Computed values

crystal & space group & functional & remark & result \\
\hline
3R-MoTe2 & R3m & HSE06 + spin-orbit coupling & - & undoped a-axis Seebeck coefficient at 600 K -138 μV K⁻¹; undoped a-axis Seebeck coefficient at 900 K -76 μV K⁻¹; intrinsic c-axis thermopower at 600 K -841 μV K⁻¹; intrinsic c-axis thermopower at 900 K -610 μV K⁻¹ \\
Y$_{3}$Pd$_{2}$Si$_{3}$ & No. 63 & r2SCAN + spin-orbit coupling & The undoped crystal's own electrons and holes change the coefficient by 10 μV/K or more up to 10²¹ per cm³ at 300 K, up to 10²¹ at 600 K and up to 10²¹ at 900 K, and the second set's often at heavier doping and lower temperature too. Those values hang on the overlap, and on giving electrons and holes the same relaxation time. HSE06 gives these bands no gap & undoped Seebeck coefficient at 300 K 4 μV K⁻¹; undoped Seebeck coefficient at 600 K 9 μV K⁻¹; undoped Seebeck coefficient at 900 K 14 μV K⁻¹ \\
Cu$_{2}$Te$_{2}$Se$_{5}$ & No. 12 & r2SCAN + spin-orbit coupling & The undoped crystal's own electrons and holes change the coefficient by 10 μV/K or more up to 10²¹ per cm³ at 300 K, up to 10²¹ at 600 K and up to 10²¹ at 900 K, and the second set's often at heavier doping and lower temperature too. Those values hang on the overlap, and on giving electrons and holes the same relaxation time. r2SCAN can close a real gap & Seebeck coefficient along the maximum-conductivity direction at zero doping and T = 300 K -6 μV K⁻¹; Seebeck coefficient along the maximum-conductivity direction at zero doping and T = 600 K -24 μV K⁻¹; Seebeck coefficient along the maximum-conductivity direction at zero doping and T = 900 K -31 μV K⁻¹; Seebeck coeff. (intrinsic, 2nd most conductive direction, 300 K) 66 μV K⁻¹; Seebeck coeff. (intrinsic, 2nd most conductive direction, 600 K) 82 μV K⁻¹; Seebeck coeff. (intrinsic, 2nd most conductive direction, 900 K) 86 μV K⁻¹ \\
Ag(C4H4N2)(NO2) & C2/c & r2SCAN + spin-orbit coupling & - & undoped Seebeck coefficient at 900 K -440 μV K⁻¹ \\
monoclinic As$_{2}$Te$_{3}$ & - & r2SCAN + spin-orbit coupling & The undoped crystal's own electrons and holes change the coefficient by 10 μV/K or more up to 10¹⁹ per cm³ at 600 K and up to 10²⁰ at 900 K, and the second set's often at heavier doping and lower temperature too. Those values, of which some even have their sign reversed, hang on the gap, and on giving electrons and holes the same relaxation time. r2SCAN usually makes a gap too narrow. HSE06 gives these bands a gap of 0.58 eV & undoped Seebeck coefficient at 300 K -103 μV K⁻¹; undoped Seebeck coefficient at 600 K -122 μV K⁻¹; undoped Seebeck coefficient at 900 K -126 μV K⁻¹ \\
Bi$_{4}$GeSe$_{7}$ & No. 164 & r2SCAN + spin-orbit coupling & The undoped crystal's own electrons and holes change the coefficient by 10 μV/K or more up to 10¹⁸ per cm³ at 300 K, up to 10¹⁹ at 600 K and up to 10²⁰ at 900 K, and the second set's often at heavier doping and lower temperature too. Those values, of which some even have their sign reversed, hang on the gap, and on giving electrons and holes the same relaxation time. r2SCAN usually makes a gap too narrow. HSE06 gives these bands a gap of 0.23 eV & undoped Seebeck coefficient at 300 K -74 μV K⁻¹ \\
K$_{2}$CuP & No. 63 & r2SCAN + spin-orbit coupling & The undoped crystal's own electrons and holes change the coefficient by 10 μV/K or more up to 10¹⁸ per cm³ at 900 K, and the second set's often at heavier doping and lower temperature too. Those values hang on the gap, and on giving electrons and holes the same relaxation time. r2SCAN usually makes a gap too narrow. HSE06 gives these bands a gap of 1.88 eV & undoped a-axis Seebeck coefficient at 900 K -724 μV K⁻¹; Seebeck coefficient S$_{b}$ of the undoped material at 900 K -513 μV K⁻¹; intrinsic c-axis thermopower at 900 K -663 μV K⁻¹ \\
orthorhombic BaPtO2 & No. 63 & r2SCAN + spin-orbit coupling & The undoped crystal's own electrons and holes change the coefficient by 10 μV/K or more up to 10¹⁸ per cm³ at 900 K, and the second set's often at heavier doping and lower temperature too. Those values hang on the gap, and on giving electrons and holes the same relaxation time. r2SCAN usually makes a gap too narrow. HSE06 gives these bands a gap of 1.85 eV & undoped a-axis Seebeck coefficient at 600 K -944 μV K⁻¹; undoped a-axis Seebeck coefficient at 900 K -680 μV K⁻¹; Seebeck coefficient S$_{b}$ of the undoped material at 600 K -968 μV K⁻¹; Seebeck coefficient S$_{b}$ of the undoped material at 900 K -702 μV K⁻¹; intrinsic c-axis thermopower at 600 K 178 μV K⁻¹; intrinsic c-axis thermopower at 900 K 171 μV K⁻¹ \\
CaGe$_{3}$S$_{4}$ & No. 63 & HSE06 + spin-orbit coupling & - & Seebeck coefficient S$_{b}$ of the undoped material at 600 K 511 μV K⁻¹; Seebeck coefficient S$_{b}$ of the undoped material at 900 K 253 μV K⁻¹; intrinsic c-axis thermopower at 900 K 90 μV K⁻¹ \\
BaAuSe$_{3}$ & No. 11 & HSE06 + spin-orbit coupling & - & undoped Seebeck coefficient along the third-best conducting direction at 300 K 10 μV K⁻¹; undoped Seebeck coefficient along the third-best conducting direction at 600 K 16 μV K⁻¹; undoped Seebeck coefficient along the third-best conducting direction at 900 K 3 μV K⁻¹ \\
SrCa$_{2}$BN$_{3}$ & No. 123 & r2SCAN + spin-orbit coupling & The undoped crystal's own electrons and holes change the coefficient by 10 μV/K or more up to 10¹⁹ per cm³ at 600 K and up to 10¹⁹ at 900 K, and the second set's often at heavier doping and lower temperature too. Those values, of which some even have their sign reversed, hang on the gap, and on giving electrons and holes the same relaxation time. r2SCAN usually makes a gap too narrow. HSE06 gives these bands a gap of 0.87 eV & undoped a-axis Seebeck coefficient at 300 K 16 μV K⁻¹; undoped a-axis Seebeck coefficient at 600 K 39 μV K⁻¹; undoped a-axis Seebeck coefficient at 900 K 45 μV K⁻¹; intrinsic c-axis thermopower at 300 K -883 μV K⁻¹; intrinsic c-axis thermopower at 600 K -501 μV K⁻¹; intrinsic c-axis thermopower at 900 K -377 μV K⁻¹ \\
AuP & No. 74 & r2SCAN + spin-orbit coupling & The undoped crystal's own electrons and holes change the coefficient by 10 μV/K or more up to 10¹⁸ per cm³ at 600 K and up to 10¹⁹ at 900 K, and the second set's often at heavier doping and lower temperature too. Those values hang on the gap, and on giving electrons and holes the same relaxation time. r2SCAN usually makes a gap too narrow. HSE06 gives these bands a gap of 1.19 eV & undoped Seebeck coefficient at 600 K -282 μV K⁻¹; undoped Seebeck coefficient at 900 K -198 μV K⁻¹ \\
BaCuScS3 & Cmcm & HSE06 + spin-orbit coupling & - & undoped Seebeck coefficient at 900 K -228 μV K⁻¹ \\
Nb$_{3}$S$_{5}$ & No. 1 & r2SCAN + spin-orbit coupling & The undoped crystal's own electrons and holes change the coefficient by 10 μV/K or more up to 10²⁰ per cm³ at 300 K, up to 10²⁰ at 600 K and up to 10²⁰ at 900 K, and the second set's often at heavier doping and lower temperature too. Those values hang on the overlap, and on giving electrons and holes the same relaxation time. r2SCAN can close a real gap. HSE06 gives these bands no gap & Seebeck coefficient along the maximum-conductivity direction at zero doping and T = 300 K 45 μV K⁻¹; Seebeck coefficient along the maximum-conductivity direction at zero doping and T = 600 K 64 μV K⁻¹; Seebeck coefficient along the maximum-conductivity direction at zero doping and T = 900 K 80 μV K⁻¹; Seebeck coeff. (intrinsic, 2nd most conductive direction, 300 K) 35 μV K⁻¹; Seebeck coeff. (intrinsic, 2nd most conductive direction, 600 K) 78 μV K⁻¹; Seebeck coeff. (intrinsic, 2nd most conductive direction, 900 K) 84 μV K⁻¹ \\
SbSeS$_{5}$ & No. 1 & r2SCAN + spin-orbit coupling & - & Seebeck coefficient along the maximum-conductivity direction at zero doping and T = 900 K -888 μV K⁻¹; Seebeck coeff. (intrinsic, 2nd most conductive direction, 900 K) -852 μV K⁻¹; undoped Seebeck coefficient along the third-best conducting direction at 900 K 653 μV K⁻¹ \\
Ti$_{2}$Ru$_{3}$As$_{2}$ & No. 160 & HSE06 + spin-orbit coupling & - & undoped a-axis Seebeck coefficient at 600 K 212 μV K⁻¹; undoped a-axis Seebeck coefficient at 900 K 219 μV K⁻¹; intrinsic c-axis thermopower at 600 K -211 μV K⁻¹; intrinsic c-axis thermopower at 900 K -58 μV K⁻¹ \\
YCuMgTe$_{3}$ & No. 11 & r2SCAN + spin-orbit coupling & The undoped crystal's own electrons and holes change the coefficient by 10 μV/K or more up to 10¹⁸ per cm³ at 600 K and up to 10¹⁹ at 900 K, and the second set's often at heavier doping and lower temperature too. Those values hang on the gap, and on giving electrons and holes the same relaxation time. r2SCAN usually makes a gap too narrow. HSE06 gives these bands a gap of 0.88 eV & Seebeck coefficient along the maximum-conductivity direction at zero doping and T = 300 K 280 μV K⁻¹; Seebeck coefficient along the maximum-conductivity direction at zero doping and T = 600 K 184 μV K⁻¹; Seebeck coefficient along the maximum-conductivity direction at zero doping and T = 900 K 128 μV K⁻¹; Seebeck coeff. (intrinsic, 2nd most conductive direction, 300 K) -744 μV K⁻¹; Seebeck coeff. (intrinsic, 2nd most conductive direction, 600 K) -458 μV K⁻¹; Seebeck coeff. (intrinsic, 2nd most conductive direction, 900 K) -355 μV K⁻¹ \\
Ca$_{2}$ZnSb$_{2}$ & No. 36 & HSE06 + spin-orbit coupling & - & undoped a-axis Seebeck coefficient at 300 K -684 μV K⁻¹; undoped a-axis Seebeck coefficient at 600 K -375 μV K⁻¹; undoped a-axis Seebeck coefficient at 900 K -274 μV K⁻¹; Seebeck coefficient S$_{b}$ of the undoped material at 900 K 192 μV K⁻¹ \\
Ge$_{2}$TeSe & No. 26 & HSE06 + spin-orbit coupling & - & undoped a-axis Seebeck coefficient at 300 K 64 μV K⁻¹; undoped a-axis Seebeck coefficient at 600 K 114 μV K⁻¹; undoped a-axis Seebeck coefficient at 900 K 116 μV K⁻¹; Seebeck coefficient S$_{b}$ of the undoped material at 600 K 79 μV K⁻¹; Seebeck coefficient S$_{b}$ of the undoped material at 900 K 89 μV K⁻¹ \\
Ca$_{3}$TeS$_{2}$ & No. 164 & r2SCAN + spin-orbit coupling & - & undoped a-axis Seebeck coefficient at 900 K -130 μV K⁻¹; intrinsic c-axis thermopower at 900 K -909 μV K⁻¹ \\
AgInHfS4 & Imma & HSE06 + spin-orbit coupling & - & undoped Seebeck coefficient at 900 K -386 μV K⁻¹ \\
Hg3TeSe2 & Cc & HSE06 + spin-orbit coupling & - & Seebeck coefficient along the maximum-conductivity direction at zero doping and T = 300 K -57 μV K⁻¹; Seebeck coefficient along the maximum-conductivity direction at zero doping and T = 600 K -51 μV K⁻¹; Seebeck coefficient along the maximum-conductivity direction at zero doping and T = 900 K -45 μV K⁻¹; Seebeck coeff. (intrinsic, 2nd most conductive direction, 300 K) -75 μV K⁻¹; Seebeck coeff. (intrinsic, 2nd most conductive direction, 600 K) -65 μV K⁻¹; Seebeck coeff. (intrinsic, 2nd most conductive direction, 900 K) -57 μV K⁻¹ \\
chalcopyrite ZnSiAs$_{2}$ & - & HSE06 + spin-orbit coupling & - & undoped Seebeck coefficient at 900 K -152 μV K⁻¹ \\
2H-WSe2 & P63/mmc & HSE06 + spin-orbit coupling & - & undoped Seebeck coefficient at 900 K -104 μV K⁻¹ \\